First-principles data

Within r²SCAN, Ti2Te3 (space group C2/m) is found to have a cell volume (20 atoms) of 513.6 Å³.

Bi2Ge3O9 (space group P63/m) was studied in HSEsol, where its cell volume (28 atoms) equals 411.6 Å³ and its volume per atom equals 14.70 Å³.

Within r²SCAN, FePb3SeTe3 (space group R3m) (remark: not the ground state) is found to have a cell volume (hexagonal axes) of 722.8 Å³ and a number of atoms in the cell of 24.

BaRh3Sn2 (space group P6/mmm) was studied in r²SCAN, where its cell volume equals 126.8 Å³ and its number of atoms in the cell equals 6.